Calculated properties

1. trigonal Ba₃CeAl₂O₈ (No. 164): r2SCAN shifted to the HSE06 gap refractive index perpendicular to the c axis at 589 nm 1.90, refractive index n in the crystallographic c direction at λ = 589 nm 1.96
2. rhombohedral NaMgAl(SO₄)₃ (No. 161): r2SCAN shifted to the HSE06 gap refractive index perpendicular to the c axis at 589 nm 1.55, refractive index n in the crystallographic c direction at λ = 589 nm 1.57
3. orthorhombic ferric arsenate (FeAsO₄) (No. 31): r2SCAN+U shifted to the HSE06 gap refractive index at 589 nm for light polarized along a 2.05, refractive index nb at 589 nm 2.13, refractive index n in the crystallographic c direction at λ = 589 nm 2.13
4. triclinic AgBSe₂ (No. 2): r2SCAN+rVV10 shifted to the HSE06 gap RI at 589 nm (vibration direction 54° from a) 2.36, refractive index n for 589 nm light polarised at 20° to the c axis 2.47, index of refraction at 30° to the b-axis for a wavelength of 589 nm 3.07
5. rhombohedral La₂AgIrO₆ (No. 148): r2SCAN shifted to the HSE06 gap refractive index perpendicular to the c axis at 589 nm 2.22, refractive index n in the crystallographic c direction at λ = 589 nm 2.08
6. triclinic C₁₆H₁₇NO₅S (No. 2): r2SCAN+rVV10 shifted to the HSE06 gap index of refraction at 37° to the b-axis for a wavelength of 589 nm 1.66, refractive index along a* (λ = 589 nm) 1.77, refractive index n for 589 nm light polarised at 25° to the c axis 1.91
7. Ba8ZrTi7O24 (I4mm): r2SCAN shifted to the HSE06 gap refractive index perpendicular to the c axis at 589 nm 2.30, refractive index n in the crystallographic c direction at λ = 589 nm 2.25
8. orthorhombic LuFeO₃ (No. 62): r2SCAN+U shifted to the HSE06 gap refractive index at 589 nm for light polarized along a 2.31, refractive index nb at 589 nm 2.25, refractive index n in the crystallographic c direction at λ = 589 nm 2.29
9. BaPb3S4 (Cmmm): r2SCAN+rVV10 shifted to the HSE06 gap refractive index at 589 nm for light polarized along a 3.72, refractive index nb at 589 nm 3.80, refractive index n in the crystallographic c direction at λ = 589 nm 3.75
10. TiTa2O6 (C2/m): r2SCAN+U shifted to the HSE06 gap RI at 589 nm (vibration direction 48° from a) 2.20, refractive index nb at 589 nm 2.16, refractive index n for 589 nm light polarised at 24° to the c axis 2.44
11. orthorhombic K₃Al₂Bi₃ (No. 63): r2SCAN+rVV10 shifted to the HSE06 gap refractive index at 589 nm for light polarized along a 3.59, refractive index nb at 589 nm 3.54, refractive index n in the crystallographic c direction at λ = 589 nm 4.95
12. monoclinic C₁₆H₈F₆ (No. 15): r2SCAN+rVV10 shifted to the HSE06 gap RI at 589 nm (vibration direction 44° from a) 1.48, refractive index n for 589 nm light polarised at 36° to the c axis 1.97, refractive index nb at 589 nm 2.02
13. triclinic PdTcO₅ (No. 1): r2SCAN+rVV10 shifted to the HSE06 gap refractive index n for 589 nm light polarised at 12° to the c axis 2.14, RI at 589 nm (almost normal to the bc plane) 2.31, refractive index nb at 589 nm 4.13
14. triclinic C₃₀H₄₄P₂PtS₂ (No. 2): r2SCAN+rVV10 shifted to the HSE06 gap index of refraction at 24° to the b-axis for a wavelength of 589 nm 1.69, refractive index n for 589 nm light polarised at 47° to the c axis 1.80, RI at 589 nm (vibration direction 36° from a) 2.23
15. EuSc3(BO3)4 (C2/c): r2SCAN shifted to the HSE06 gap RI at 589 nm (vibration direction 37° from a) 1.82, refractive index nb at 589 nm 1.94, refractive index n for 589 nm light polarised at 52° to the c axis 2.08
16. trigonal Ba₃GdFe₂O₉ (No. 156): r2SCAN+U shifted to the HSE06 gap refractive index perpendicular to the c axis at 589 nm 2.41, refractive index n in the crystallographic c direction at λ = 589 nm 2.66